r²SCAN+U predicts that Li4MgNi3O8 [P2/c] has an E above hull of 16 meV atom⁻¹ and a density of 4.43 g/cm3.

r²SCAN+rVV10 predicts that Cs3La2NpS6 [C2/m] has an E above hull of 2 meV atom⁻¹, a cohesive energy of the solid of 4.95 eV atom⁻¹, a density of 4.83 g/cm3 and a ΔHf (incl. SOC) of -2.089 eV atom⁻¹.